Simulation summary

Sc6NiSe2 (P-62m)
functional: r2SCAN meta-GGA
energy above hull: 75 meV/atom
cohesive energy: 4.63 eV/atom
states at Fermi level: 1.02 per eV per atom
unenhanced Sommerfeld coefficient: 21.69 mJ/(mol K²)
density: 4.58 g/cm³